Simulation summary

- Al2GaN2As (space group Cm, monoclinic): PET-MAD-S 1.6 (machine-learned potential) energy of formation -0.77 eV/atom
- monoclinic chromium monosulfide: vdW-DF-cx energy of formation -0.58 eV/atom; vs experiment: formation enthalpy -155.6 kJ/mol (monoclinic, 298 K)
- Y-Ag-In compound YAgIn (space group Pnma, orthorhombic): DFT (r2SCAN) energy of formation -0.50 eV/atom
- scandium iridium telluride (Sc2IrTe6) (space group P-3m1, trigonal): r2SCAN+rVV10 energy of formation -0.81 eV/atom
- cesium calcium mercury selenide (Cs2CaHg2Se4) (space group C2/m, monoclinic): r2SCAN+rVV10 energy of formation -1.17 eV/atom
- rubidium lithium technetium chloride (RbLiTcCl6) (space group P-31c, trigonal): r2SCAN+rVV10 energy of formation -1.60 eV/atom
- KErSnCl6 (space group P312): r2SCAN+rVV10 energy of formation -2.11 eV/atom
- Nb2Co7 (space group C2/m): MACE-MPA-0 (machine-learned potential) energy of formation -0.12 eV/atom
- GaAgP2S6 (space group C2, monoclinic), nanosheet, layer number N = 1: PBEsol+D3(BJ) (remark: doubtful: it includes the strain energy of another functional's geometry) energy of formation -0.33 eV/atom
- Sc4C2F3 (space group P-3m1), sheet, 1 layer: rVV10 energy of formation -2.17 eV/atom
- PSe (space group P21/c, monoclinic): r2SCAN+rVV10 energy of formation -0.08 eV/atom
- Re3W2O2N8H5 (space group Cm, monoclinic): r2SCAN+rVV10 energy of formation -0.64 eV/atom
- thallium gallium telluride (space group I4/mcm, tetragonal): r2SCAN+rVV10 energy of formation -0.44 eV/atom
- Ta2Eu2O7Cl2 (space group C2/m, monoclinic): DFT (r2SCAN) energy of formation -3.03 eV/atom
- magnesium mercury sulfide (Mg3HgS4) (space group P-4m2, tetragonal): DFT (r2SCAN) energy of formation -1.28 eV/atom
- Hf4CN3 (space group I4/mmm, tetragonal): DFT-PBEsol energy of formation -1.71 eV/atom
- TlBa6Lu2Ta3O18 (space group I4/m): DFT (r2SCAN) energy of formation -3.22 eV/atom
- potassium silver chloride (KAg3Cl6) (space group Cmmm, orthorhombic): PET-MAD-S 1.6 (machine-learned potential) energy of formation -0.92 eV/atom
- ZrZn3 (space group Pm-3m): DFT-PBEsol energy of formation -0.27 eV/atom
- Mo2P3O12 (space group P-1, triclinic): r2SCAN+U energy of formation -2.29 eV/atom
- Na2KCs3P3H3 (space group R3, rhombohedral): DFT (r2SCAN) energy of formation -0.43 eV/atom
- SnAg2STe2 (space group Cmc21, orthorhombic): DFT (LDA) energy of formation -0.06 eV/atom
- Zr-Al compound ZrAl6 (space group Fm-3m, cubic): hybrid DFT (HSE06) energy of formation -0.25 eV/atom
- Ti-Ru-Al compound Ti5Ru4Al (space group P4/mmm, tetragonal): vdW-DF (remark: doubtful: it includes the strain energy of another functional's geometry) energy of formation -0.67 eV/atom
- La2IrPt (space group Amm2): DFT (r2SCAN) energy of formation -1.02 eV/atom
- Nb-Zn-Sn compound Nb12Zn3Sn (space group Pmmm, orthorhombic): DFT (r2SCAN) energy of formation -0.06 eV/atom
- strontium calcium oxide (SrCa5O6) (space group C2/m, monoclinic): hybrid DFT (HSE06) energy of formation -2.94 eV/atom
- Pt-Cu compound PtCu6 (space group R-3, rhombohedral): MS0 (remark: doubtful: it includes the strain energy of another functional's geometry) energy of formation -0.07 eV/atom
- sodium magnesium indium telluride (Na2MgIn3Te6) (space group R-3m, rhombohedral): r2SCAN+rVV10 energy of formation -0.66 eV/atom
- Cs2Na2HfTe4 (space group C222): MACE-MPA-0 (machine-learned potential) energy of formation -1.01 eV/atom
- α-tungsten hexachloride: DFT-PBEsol energy of formation -0.93 eV/atom; vs experiment: formation enthalpy -593.7 kJ/mol, or -0.879 eV/atom (298.15 K)
- TaS2IBr (space group P-1, triclinic): DFT (LDA) (remark: doubtful: it includes the strain energy of another functional's geometry) energy of formation -1.00 eV/atom